Compound  Space group  Functional  Result
orthorhombic PdTa4  Fmmm  PET-OMat-S (machine-learned potential)  conventional cell volume (20 atoms) 351.6 Å³; volume per atom 17.58 Å³
Se2Br2  P21/c  r2SCAN+D4  conventional cell volume (16 atoms) 521.4 Å³
monoclinic Fe2Pd5Pt2  Cm  r2SCAN meta-GGA  conventional cell volume 262.4 Å³; number of formula units Z 2; volume per atom 14.58 Å³
tetragonal CoPdPt2  P4/mmm  GGA-PBEsol  conventional cell volume (Z = 1) 55.63 Å³
CuAl2-type FeSn2  -  GGA-PBEsol  conventional cell volume (Z = 4) 217.7 Å³
tetragonal In2NSb  P-4m2  GGA-PBEsol  conventional cell volume 94.57 Å³; number of formula units Z 1
Sr4Se3S  R-3m  r2SCAN+rVV10  conventional cell volume (hexagonal axes) 709.7 Å³; number of atoms in the cell 24; volume per atom 29.57 Å³
tetragonal Nb2PtV  P42/mmc  PET-OMat-S (machine-learned potential)  conventional cell volume 131.6 Å³; number of atoms in the cell 8
monoclinic AsSb3SeTe5  Cm  DFT-LDA  conventional cell volume 586.8 Å³; number of formula units Z 2
tetragonal AlAs2In2Sb  I-4m2  MACE-MPA-0 (machine-learned potential)  conventional cell volume 351.6 Å³; number of formula units Z 2; volume per atom 29.30 Å³
cubic In3MgPd4  Im-3m  r2SCAN meta-GGA  conventional cell volume 272.5 Å³; number of formula units Z 2
Hf2(CN2)N2  P-3m1  HSE06 hybrid DFT  conventional cell volume (7 atoms) 86.17 Å³